Simulation summary

According to r2SCAN meta-GGA, Al₂Mg₃SiY₃ in P6̄2m has a shear modulus μ of 44 GPa and a Young's modulus (Y) of 107 GPa. At the r2SCAN meta-GGA level, NRe₃ in P6̄m2 (spin polarisation off) shows a shear modulus μ of 221 GPa and a Young's modulus (Y) of 564 GPa. At the r2SCAN meta-GGA level, Y3Ta2N6 in I4/mmm shows a shear modulus μ of 90 GPa and a Young's modulus (Y) of 233 GPa. According to r2SCAN meta-GGA, CuHfSn in P6₃/mmc has a shear modulus μ of 54 GPa and a Young's modulus (Y) of 139 GPa. According to r²SCAN+rVV10, K2SiO3 in Cmcm has a shear modulus μ of 24.6 GPa and a Young's modulus (Y) of 64.1 GPa. As measured, Al3Ni5 (Cmmm) has a Young's modulus of 196 GPa. At the r2SCAN meta-GGA level, Al₃Ni₅ in R3̄m shows a shear modulus μ of 48 GPa and a Young's modulus (Y) of 133 GPa. According to r²SCAN+rVV10, O₄RbScTi in P1̄ has a shear modulus μ of 35 GPa and a Young's modulus (Y) of 92 GPa. At the r2SCAN meta-GGA level, PbSnTe2 in R-3m shows a shear modulus μ of 28 GPa and a Young's modulus (Y) of 70 GPa.